Calculated properties

Within r2SCAN+U, the calcium magnesium vanadium oxide Ca3Mg2V3O12 (I4_1/acd) is found to have a magnetisation of 0.049 T.

Within r2SCAN, Fe2Ni (C2/m) is found to have an elastic constant (C46) of 1.8 GPa.

AlCr5S8 (F-43m) (at 300 K) was studied in r2SCAN, where its median free path (heat carriers) equals 170 nm, its median speed (heat carriers) equals 3.3 km/s and its median lifetime (heat carriers) equals 42 ps.

Within r2SCAN, Ag3GaAl intermetallic (Cmcm) is found to have a field gradient Vzz (Ga) of -5.17 ×10²¹ V/m², a field gradient's asymmetry (Ga) of 0.56, a quadrupole coupling size (Ga) of 21.4 MHz, a highest NQR line (Ga) of 11.2 MHz, a field gradient Vzz (Al) of -1.81 ×10²¹ V/m² and a field gradient's asymmetry (Al) of 0.59.

BaSiO3 (P2_12_12_1) was studied in r2SCAN shifted to the HSE06 gap, where its refractive index at 589 nm (along a) equals 1.68, its refractive index at 589 nm (along b) equals 1.68 and its refractive index at 589 nm (along c) equals 1.69. Experimentally, it has a refractive index of 1.67.

Within r2SCAN+rVV10, La8PtAs3Te4 (R-3m) is found to have a states at the Fermi level of 0.39 per eV per atom.

Within HSE06, substitutional Si on the Ga site in gallium aluminum phosphide Ga3AlP4 (I-42m) (crystallographic site 2a located at 0, 0, 0) is found to have a transition level above valence band (+1/0) of 2.24 eV and a transition level below conduction band (+1/0) of 0.04 eV.

Within r2SCAN+U, the magnesium indium vanadium oxide MgInVO4 (P4_122) is found to have a distance to the next valence band of its spin of 0.00 eV.

ZnAlAsSe (R3m) (calculated at 600 K) was studied in r2SCAN, where its median free path (heat carriers) equals 42 nm, its median speed (heat carriers) equals 2.5 km/s and its median lifetime (heat carriers) equals 17 ps.

Within r2SCAN with spin–orbit coupling, mobile electrons in magnesium cadmium zinc oxide Mg14CdZnO16 (Pmmm) is found to have a Seebeck coefficient at 900 K (doping 1e+18 per cm³) of -506 μV/K, a Seebeck coefficient at 900 K (doping 1e+19 per cm³) of -310 μV/K and a Seebeck coefficient at 900 K (doping 1e+20 per cm³) of -134 μV/K.

Within r2SCAN with HSE06 band edges, Nb5Sb4 in contact with c-BN(001) (remark: this method failed its lab check) is found to have an electron barrier of 3.18 eV and a hole barrier of 2.60 eV.

Li3TbBi2 intermetallic (P-3m1) was studied in HSE12, where its net magnetic moment equals 1.00 μB per atom.

Be2Cd2STe3 (Pmm2) (cell parameters taken from Be2Hg2STe3) was studied in HSE12s, where its calculated smallest direct gap equals 1.902 eV.

Within r2SCAN, Ca2SiF8 (C2/m) (remark: without LO-TO splitting) is found to have a highest zone-center phonon frequency of 828 cm⁻¹.

Within r2SCAN, interstitial Mn (Mn_i) diffusion in zinc blende GaP (2+ charge state, unpaired electrons: 5) is found to have a migration barrier (in all three dimensions) of 0.92 eV.

Within r2SCAN+U, FeAsO3 (Pnma) is found to have a shear modulus of 80 GPa and a Young's modulus of 203 GPa.